DFT results

## rhombohedral Ni2ZnSeO6 in R-3
r2SCAN+U results
unit-cell volume (hexagonal axes): 310.2 Å³
number of atoms in the cell: 30

## tetragonal IrPb2O4 in P4/mmm
PBEsol results
volume of the unit cell (Z = 1): 111.3 Å³

## cubic PtTbSb in F-43m
r²SCAN results
volume of the conventional unit cell (Z = 4): 287.4 Å³
volume per atom: 23.95 Å³

## face-centered cubic W
r²SCAN results
unit cell volume: 65.01 Å³
number of atoms in the cell: 4

## monoclinic Ga4P3Sb in Cm
GFN1-xTB (tight binding) results
unit cell volume: 382.1 Å³
number of formula units Z: 2

## rock-salt KCl in Fm-3m
PBEsol results
unit cell volume: 244.0 Å³
number of atoms in the cell: 8

## cubic Cu6LuO8 in Pm-3
r2SCAN+U results
unit-cell volume: 163.2 Å³
number of atoms in the cell: 15
volume per atom: 10.88 Å³

## zircon-type HfSiO4
r²SCAN results
conventional cell volume (Z = 4): 258.7 Å³